Within r²SCAN, rhombohedral Y3Cu7Zn2 (R-3m, No. 166) is found to have a ΔEf of -0.2 eV/atom.
Within DFT-LDA, Ba2PbS3 (P-3m1) (P-3m1 order with 17% unlike pairs) (remark: doubtful: it includes the strain energy of another functional's geometry) is found to have a ΔEf of -1.7 eV/atom.
Within r²SCAN, tetragonal RuZn3 (I4/mmm, No. 139) is found to have a ΔEf of -0.2 eV/atom.
orthorhombic K5CrO4F2 (Amm2, No. 38) was studied in r2SCAN+U, where its ΔEf equals -2.3 eV/atom.
Within r²SCAN, orthorhombic Cu3Al (Pmmn, No. 59) is found to have a ΔEf of -0.2 eV/atom. Experimentally, Cu3Al (phase not stated) has a formation enthalpy of -16.8 kcal/mol, or -0.182 eV/atom (298 K).
Within r²SCAN, tetragonal CrPd3 (I4/mmm, No. 139) is found to have a ΔEf of -0.2 eV/atom.
triclinic Dy2CuGe4O12 (P-1, No. 2) was studied in r2SCAN+U, where its ΔEf equals -2.4 eV/atom.
monoclinic Nd2MnGaO6 (P2_1/c, No. 14) was studied in r²SCAN, where its ΔEf equals -2.9 eV/atom.
Within r2SCAN+rVV10, C8H6N2O (P21/c) is found to have a ΔEf of -0.1 eV/atom.
orthorhombic Th2Zn2In (Cmmm, No. 65) was studied in r²SCAN, where its ΔEf equals -0.4 eV/atom.
Within r²SCAN, monoclinic Cu3BiTe4 (C2/m, No. 12) is found to have a ΔEf of 0.0 eV/atom.
tetragonal HfGeAs (P4/nmm, No. 129) was studied in HSE (remark: doubtful: it includes the strain energy of another functional's geometry), where its ΔEf equals -0.7 eV/atom.